We ran MS1 on the point defect Pb_{In} (site 1 of 3) in ordered Sc₀.₆₂₅In₀.₃₇₅N [R3m] (on 1 of 9 sublattice sites) and found that its theoretical largest energy gap near the Fermi level is 0.777 eV and its theoretical highest occupied to lowest unoccupied eigenvalue gap is 0.000 eV.